formula; symmetry; method; unit cell volume (Z = 2) [Å³]; volume per atom [Å³]
As₂FeLiO₇; P2₁, #4; r²SCAN+U; 283.1; 12.87